Computed values

According to GGA-PBEsol, lead tin selenide (Pb<sub>2</sub>SnSe<sub>3</sub>) (P-3m1, no. 164) has a unit cell volume (6 atoms) of 165.5 Å³.
At the LDA level, SnSeTe (P3m1) shows a cell volume of 79.52 Å³, a number of atoms in the cell of 3 and a volume per atom of 26.51 Å³.
According to SG4, intermetallic Zr<sub>3</sub>ZnIn<sub>2</sub> (P4/mmm, no. 123) has a cell volume V of 120.8 Å³, a number of formula units Z of 1 and a volume per atom of 20.14 Å³.
At the GFN1-xTB (tight binding) level, CoNi4Si10 (R-3m) shows a cell volume V (hexagonal axes, 45 atoms) of 658.2 Å³ and a volume per atom of 14.63 Å³.